Computed values

| Compound | Symmetry | System | Functional | Remark | Result |
|---|---|---|---|---|---|
| Ca2Fe(BO3)2 | P-1 | - | r2SCAN+U | - | elastic stiffness constant C45 10.7 GPa; elastic stiffness constant C46 6.8 GPa; elastic stiffness constant C56 5.0 GPa |
| CdGaPS | R3m | Ga_Cd | HSE | - | charge-state transition level (+/0) referenced to the VBM 2.11 eV; donor ionization energy (+/0) 0.02 eV |
| AgO₇S₂ | P1̄ | - | r2SCAN shifted to the HSE06 gap | - | theoretical optical absorption onset relative to E_g 0.01 eV; photon energy hν at the 10 per micron onset of direct absorption 2.02 eV; ideal solar cell efficiency for a 0.5 μm thick absorber with direct absorption only 22.8 % |
| Fe₃Mn₂Ni₃Rh₂ | P4/mmm | - | HISS | - | average DOS within approximately ±0.2 eV of the Fermi level 0.390 states/eV per atom; spin polarization near E_F -44.83 %; maximum site-projected spin moment 3.993 μB |
| Cu₂MgS₈Sn₃ | R3̄m | at 300 K | r²SCAN | - | phonon frequency below which 50% of the heat is carried 31 cm-1; phonon frequency below which 90% of the heat is carried 160 cm-1 |
| Fe₃V | Pm3̄m | +1% uniaxial strain along [111], other dimensions held | CHGNet 0.3.0 (machine-learned potential) | without LO-TO splitting | top zone-centre optical mode 239 cm-1 |
| anti-K2NiF4-type Ca₄OSb₂ | - | Te_Sb | HSE | - | charge-state transition level (+/0) referenced to the VBM 1.54 eV; donor ionization energy (+/0) 0.00 eV |
| IrSbS | Pbca | self-trapped hole | r²SCAN | no self-trapped carrier was found | trapping energy 0.00 eV |